DFT results

When AgAsS₄Tl₂ (I4̄2m, #121) is calculated with r2SCAN+rVV10, the cell volume V (Z = 2) is 389.8 Å³ and the volume per atom is 24.36 Å³.

We ran PET-MAD-S 1.6 (machine-learned potential) on Hf2AsP (P63/mmc) and found that its cell volume V is 149.2 Å³ and its number of atoms in the cell is 8.

We ran OFR2 on MoP (P-6m2) and found that its cell volume V (2 atoms) is 28.65 Å³.

We ran DFT-r2SCAN on Sn₃Y₄ (I4̄3d, #220) and found that its cell volume V is 804.4 Å³ and its number of atoms in the cell is 28.

When Hg₄Mg₃S₅Se₂ (R3m, #160) is calculated with SCAN+rVV10, the cell volume V (hexagonal axes, Z = 3) is 1054 Å³.

When GeLa₂MgO₆ (P1̄, #2) is calculated with DFT-r2SCAN, the cell volume V (40 atoms) is 473.6 Å³.

When rock-salt VC (Fm-3m) is calculated with HISS, the cell volume V is 68.24 Å³ and the number of atoms in the cell is 8.

When BaH4O2Br2 (C2/c) is calculated with DFT-HSE06, the cell volume V (36 atoms) is 587.5 Å³.

When Cu3VO4 (I-42m) is calculated with r2SCAN+U, the cell volume V (16 atoms) is 183.7 Å³.

When Ca₂N₄PaPu (P2/m, #10) is calculated with DFT-r2SCAN, the cell volume V is 123.8 Å³ and the number of formula units Z is 1.

When CuIr (P3̄m1, #164) is calculated with DFT-r2SCAN, the cell volume V is 314.6 Å³ and the number of formula units Z is 12.

When InIr₂Sc (Fm3̄m, #225) is calculated with TM, the cell volume V is 262.0 Å³, the number of atoms in the cell is 16 and the volume per atom is 16.38 Å³.